Calculated properties

crystal & symmetry & system & method & remark & result \\
\hline
PtPdHgIn & Pmmm & at 16 GPa & DFT-LDA & - & density of states within about 0.2 eV of the Fermi energy 0.423 states/eV per atom; mean Fermi speed 6.758 10⁵ m/s \\
Mg3Cd & Pm-3m, no. 221 & - & N12-SX & - & density of states within about 0.2 eV of the Fermi energy 0.347 states/eV per atom \\
Cu3Rh2Pt & P3m1 & - & HSE06 hybrid DFT & - & density of states within about 0.2 eV of the Fermi energy 0.701 states/eV per atom \\
La2SbO2 & I4/mmm & (101) surface, 7.7 Å film & vdW-DF-cx & doubtful: the cells may differ in a second way, such as a distortion that only some of them made, so their differences needn't come from the stated change & density of states within about 0.2 eV of the Fermi energy 0.272 states/eV per atom \\